compound & space group & case & theory & remark & result \\
\hline
orthorhombic Ge$_4$Se$_9$ & Pca2$_1$ & $\mathrm{N_{Se}}$ center, crystallographic site 4a located at 0.18, 0.54, 0.81 & DFT-HSE06 & - & transition level (1−/1+) above E$_v$ 0.81 eV; transition level (1−/1+) below E$_c$ 1.55 eV \\
orthorhombic AlCa$_2$Pd$_2$ & Fdd2 & - & DFT-r2SCAN & - & first-neighbor distance r(Pd–Al) 2.49 Å; first-neighbor distance r(Ca–Pd) 3.06 Å \\
trigonal MgO$_3$Zn$_2$ & P$\bar{3}$m1 & negative charge carriers (e⁻) & r²SCAN + spin-orbit coupling & - & highest power factor normalised by the relaxation time at room temperature 2.2 ×10¹⁰ W/(m K² s); highest power factor normalised by the relaxation time at 600 K 6.0 ×10¹⁰ W/(m K² s); highest power factor normalised by the relaxation time at 900 K 11 ×10¹⁰ W/(m K² s) \\
orthorhombic ClF$_5$Mn$_3$ & Cmmm & - & r²SCAN+U & - & zz component of the Cl electric-field-gradient tensor in its principal axis system 8.48 ×10²¹ V/m²; asymmetry parameter η of the Cl EFG tensor 0.50; size of the Cl NMR quadrupolar coupling C$_Q$ 16.8 MHz; maximum chlorine nuclear quadrupole resonance (NQR) frequency 8.73 MHz \\
trigonal Ag$_2$O$_8$P$_2$Zr & P$\bar{3}$ & - & DFT-r2SCAN & - & mean Bader atomic volume of silver 21.4 Å3; mean Bader atomic volume of zirconium 10.0 Å3; mean Bader atomic volume of phosphorus 2.7 Å3; mean Bader atomic volume of oxygen 15.0 Å3 \\
film of ZnSnAs$_2$(101) [I$\bar{4}$2d] on ZnSnP$_2$(101) [I$\bar{4}$2d], fit 3 & - & - & r²SCAN+rVV10 & - & work of separation 1.80 J m⁻²; shortest interatomic distance across the interface 2.34 Å; interface dipole -0.12 eV \\
orthorhombic AgBi$_2$InS$_5$ & Cmc2$_1$ & - & DFT-r2SCAN & - & E_above_hull 46 meV/atom; crystal binding energy relative to isolated atoms 3.18 eV atom⁻¹; theoretical density 6.03 g/cm3; ΔH$_f$ (incl. SOC) -0.383 eV atom⁻¹ \\
M-type lutetium tantalate & C2/c & ε$_{biax}$ = +2% in the (100) plane & DFT-HSE06 & doubtful & CBM effective mass 1.37 m0 \\